{"compound": "orthorhombic BaIn4Pd2Sr", "space_group": "Amm2", "method": "r2SCAN meta-GGA", "states at the Fermi level per eV per atom of its element (Ba 5d)": 0.34, "states at the Fermi level per eV per atom of its element (Sr 4d)": 0.28, "states at the Fermi level per eV per atom of its element (Pd 4d)": 0.15, "states at the Fermi level per eV per atom of its element (In 5s)": 0.057, "states at the Fermi level per eV per atom of its element (In 5p)": 0.43}
{"compound": "Nb4Cr2C3P3", "space_group": "C2/c", "method": "r2SCAN meta-GGA", "states at the Fermi level per eV per atom of its element (Nb 4d)": 0.52, "states at the Fermi level per eV per atom of its element (Cr 3d)": 0.77, "states at the Fermi level per eV per atom of its element (C 2p)": 0.11, "states at the Fermi level per eV per atom of its element (P 3p)": 0.14}
{"compound": "trigonal N3Sc2Zr", "space_group": "P-3m1", "method": "r2SCAN meta-GGA", "states at the Fermi level per eV per atom of its element (Sc 3d)": 0.17, "states at the Fermi level per eV per atom of its element (Zr 4d)": 0.42, "states at the Fermi level per eV per atom of its element (N 2p)": 0.064}
{"compound": "triclinic Al3Ga2Zn2", "space_group": "P-1", "method": "r2SCAN meta-GGA", "states at the Fermi level per eV per atom of its element (Zn 3d)": 0.013, "states at the Fermi level per eV per atom of its element (Ga 4s)": 0.095, "states at the Fermi level per eV per atom of its element (Ga 4p)": 0.31, "states at the Fermi level per eV per atom of its element (Al 3p)": 0.26}
{"compound": "monoclinic Al2Au8Cr", "space_group": "C2/m", "method": "r2SCAN meta-GGA", "states at the Fermi level per eV per atom of its element (Cr 3d)": 0.57, "states at the Fermi level per eV per atom of its element (Au 5d)": 0.078, "states at the Fermi level per eV per atom of its element (Al 3p)": 0.32}
{"compound": "monoclinic As2Ba2PSn2", "space_group": "C2/m", "method": "r²SCAN+rVV10", "states at the Fermi level per eV per atom of its element (Ba 5d)": 0.067, "states at the Fermi level per eV per atom of its element (Sn 5s)": 0.082, "states at the Fermi level per eV per atom of its element (Sn 5p)": 0.10, "states at the Fermi level per eV per atom of its element (As 4s)": 0.003, "states at the Fermi level per eV per atom of its element (As 4p)": 0.20, "states at the Fermi level per eV per atom of its element (P 3p)": 0.21}
{"compound": "Ba2LuCmO6", "space_group": "Fm-3m", "method": "r2SCAN meta-GGA", "states at the Fermi level per eV per atom of its element (Ba 5d)": 0.003, "states at the Fermi level per eV per atom of its element (Lu 5d)": 0.10, "states at the Fermi level per eV per atom of its element (Lu 4f)": 0.036, "states at the Fermi level per eV per atom of its element (Cm 6d)": 0.007, "states at the Fermi level per eV per atom of its element (Cm 5f)": 1.40, "states at the Fermi level per eV per atom of its element (O 2p)": 0.23}
{"compound": "orthorhombic Ag4GaSr", "space_group": "Cmmm", "method": "r2SCAN meta-GGA", "states at the Fermi level per eV per atom of its element (Sr 4d)": 0.48, "states at the Fermi level per eV per atom of its element (Ag 4d)": 0.051, "states at the Fermi level per eV per atom of its element (Ga 4s)": 0.071, "states at the Fermi level per eV per atom of its element (Ga 4p)": 0.66}
{"compound": "cubic AgMgPtSc", "space_group": "F-43m", "method": "r2SCAN meta-GGA", "states at the Fermi level per eV per atom of its element (Sc 3d)": 1.02, "states at the Fermi level per eV per atom of its element (Pt 5d)": 0.20, "states at the Fermi level per eV per atom of its element (Ag 4d)": 0.053}
{"compound": "Ta2PtSe4S2", "space_group": "C2/m", "method": "r²SCAN+rVV10", "states at the Fermi level per eV per atom of its element (Pt 5d)": 0.088, "states at the Fermi level per eV per atom of its element (Ta 5d)": 0.32, "states at the Fermi level per eV per atom of its element (Se 4p)": 0.058, "states at the Fermi level per eV per atom of its element (S 3p)": 0.039}
{"compound": "trigonal ScTiZr", "space_group": "P-3m1", "method": "r2SCAN meta-GGA", "states at the Fermi level per eV per atom of its element (Sc 3d)": 0.66, "states at the Fermi level per eV per atom of its element (Zr 4d)": 0.79, "states at the Fermi level per eV per atom of its element (Ti 3d)": 0.79}
{"compound": "hexagonal RhRu3", "space_group": "P-6m2", "method": "r2SCAN meta-GGA", "states at the Fermi level per eV per atom of its element (Ru 4d)": 0.69, "states at the Fermi level per eV per atom of its element (Rh 4d)": 0.91}